Calculated properties

[DFT (PBE)] InGaZnO4 in R3m: theoretical max. energy gap near E_F = 1.285 eV, theoretical energy separation between the highest filled and lowest empty states = 1.285 eV; vs experiment: InGaZnO4 (R-3m): band gap = 3.5 eV (single crystal)
[DFT (PBE)] hexagonal TbGa₂ in P6/mmm: density ρ = 7.78 g cm⁻³, energy relative to competing phases = -34 meV/atom, D(E_F) = 0.41 per eV per atom
[DFT (PBE)] Li2CaGeO4 in I-42m, +3% biaxial strain in the (001) plane: theoretical energy band gap = 3.79 eV
[DFT (r2SCAN)] orthorhombic NaPdH in Cmcm: density ρ = 5.25 g cm⁻³, energy relative to competing phases = 68 meV/atom, cohesive energy = 2.71 eV/atom, D(E_F) = 0.18 per eV per atom
[DFT (r2SCAN)] triclinic Li₆SiS₄I₂ in P1: net spin moment = 0.00 μ_B/atom
[DFT (r2SCAN)] hexagonal BaSn₅ in P6/mmm: density ρ = 6.65 g cm⁻³, energy relative to competing phases = 69 meV/atom, cohesive energy = 3.34 eV/atom, D(E_F) = 0.48 per eV per atom
[PET-MAD, harmonic, on a structure that the potential relaxed and DFT didn't] hexagonal YMg₃Cu₂ in P6/mmm, element: Y: MLIP-predicted lowest ω_opt(Γ) (< 0 if imaginary) = -69 cm^-1, MLIP highest zone-center phonon frequency without the non-analytical correction = 412 cm^-1, lowest phonon frequency at cell-doubling wavevectors from a machine-learning potential (negative if imaginary) = -71 cm^-1, frequency of the most unstable phonon mode with a machine-learned interatomic potential (negative, or 0 if all modes are stable) = -71 cm^-1, highest phonon frequency from a machine-learned interatomic potential = 418 cm^-1
[an optimally tuned hybrid (PBE-based)] rhombohedral AlSn₂TaO₆ in R3: tuned short-range Hartree–Fock exchange fraction = 45.4 %, ⟨r²⟩ − ⟨r⟩² of the Wannier function used for tuning = 1.97 Å²